Computed values

With PBEsol + spin-orbit coupling, we obtain for VWMo6 in P4/mmm, No. 123 a resistivity at 300 K (a) of 7.0 μΩ cm and a resistivity at 300 K (c) of 7.4 μΩ cm. With PBEsol + spin-orbit coupling, we obtain for Hf6CoBi2 in P-62m, No. 189 a resistivity at 300 K (a) of 180 μΩ cm and a resistivity at 300 K (c) of 30 μΩ cm. With DFT-r2SCAN, we obtain for anticotunnite dimagnesium silicide a resistivity at 300 K (a) of 47 μΩ cm, a resistivity at 300 K (b) of 56 μΩ cm and a resistivity at 300 K (c) of 83 μΩ cm. Calculations on La2NiSb4 in P-4m2 with DFT-r2SCAN yield a resistivity at 300 K (a) of 27 μΩ cm and a resistivity at 300 K (c) of 400 μΩ cm. Calculations on CaTaIr2Al in I-4m2, No. 119 with DFT-r2SCAN yield a resistivity at 300 K (a) of 47 μΩ cm and a resistivity at 300 K (c) of 38 μΩ cm.